An As vacancy (VAs) in Ti<sub>2</sub>Ir<sub>2</sub>BiAs in Pm (Wyckoff site 1b, x = 0.62, y = 0.5, z = 0.39) was studied in DD-RSH-CAM (remark: further charges may be stable), where its triple acceptor level (2−/3−) above E<sub>v</sub> equals 0.93 eV and its triple acceptor level (2−/3−) below E<sub>c</sub> equals 0.09 eV.
Within r²SCAN, PdIn<sub>2</sub> in I4/mcm is found to have an imaginary part of the interband dielectric function at 3 eV of 11 and an imaginary part of the interband dielectric function at 5 eV of 5.1.
Within RPBE, the (100) surface of Fe3Co in P4/mmm is found to have a RPBE molecular adsorption energy of N<sub>2</sub> of -0.31 eV.
CaSb2O4 in Pbcm was studied in r²SCAN, where its total magnetic moment per atom equals 0.00 μ_B/atom.